Calculated properties

formula & symmetry & functional & result \\
\hline
HfNi$_{12}$Ga$_{3}$ & Im$\bar{3}$m & r²SCAN & cell volume 366.7 Å³; number of atoms in the cell 32 \\
rock salt zirconium(IV) carbide & - & GGA-PBE & unit cell volume 103.9 Å³; number of formula units Z 4; volume per atom 12.99 Å³ \\
Ir$_{5}$Al$_{4}$Ge & P4/mmm & MACE-MPA-0 (machine-learned potential) & unit cell volume (Z = 1) 138.9 Å³; volume per atom 13.89 Å³ \\
La$_{2}$GeI$_{2}$ & R$\bar{3}$m & PET-OMat-S+D3(BJ) (machine-learned potential) & unit cell volume (hexagonal axes) 545.4 Å³; number of atoms in the cell 15 \\